Computed values

r2SCAN+rVV10 and r2SCAN run on tetragonal MgCdGe₂As₄ (space group I-4) finished: electron Frohlich coupling = 0.073, electron polaron binding = 2.2 meV, electron polaron mass = 0.069 m_e, hole Frohlich coupling = 0.140, hole polaron binding = 4.3 meV, mean longitudinal polar phonon = 31 meV
r2SCAN+rVV10 and r2SCAN run on orthorhombic BaCu₂Te₂ (space group Pnma) finished: electron Frohlich coupling = 0.847, electron polaron binding = 14 meV, electron polaron mass = 0.68 m_e, hole Frohlich coupling = 0.699, hole polaron binding = 11 meV, hole polaron mass = 0.44 m_e
r2SCAN+rVV10 and r2SCAN run on monoclinic AuIn₅Te₈ (space group C2) finished: electron Frohlich coupling = 0.227, electron polaron binding = 3.9 meV, electron polaron mass = 0.12 m_e, hole Frohlich coupling = 0.374, hole polaron binding = 6.4 meV, mean longitudinal polar phonon = 17 meV
r2SCAN meta-GGA run on trigonal BaZn₂F₆ (space group P-31m) finished: electron Frohlich coupling = 4.97, electron polaron binding = 196 meV, electron polaron mass = 2.0 m_e, hole Frohlich coupling = 20.8, mean longitudinal polar phonon = 37 meV
r2SCAN+rVV10 and r2SCAN run on monoclinic Ag₂Ga₂TeSe₃ (space group C2) finished: electron Frohlich coupling = 0.216, electron polaron binding = 5.3 meV, electron polaron mass = 0.097 m_e, hole Frohlich coupling = 0.423, hole polaron binding = 10 meV, mean longitudinal polar phonon = 25 meV
r2SCAN meta-GGA run on BaCaSn2O6 (space group Pmn21) finished: electron Frohlich coupling = 1.58, electron polaron binding = 99 meV, electron polaron mass = 0.45 m_e, mean longitudinal polar phonon = 62 meV
r2SCAN meta-GGA run on ZnCo2Se4 (space group Fd-3m) finished: electron Frohlich coupling = 0.068, electron polaron binding = 1.4 meV, electron polaron mass = 0.59 m_e, hole Frohlich coupling = 0.130, hole polaron binding = 2.6 meV, hole polaron mass = 3.3 m_e
r2SCAN meta-GGA run on Ta2O5 (space group Cmcm) finished: electron Frohlich coupling = 2.74, electron polaron binding = 231 meV, electron polaron mass = 2.4 m_e, hole Frohlich coupling = 3.37, hole polaron binding = 289 meV, mean longitudinal polar phonon = 82 meV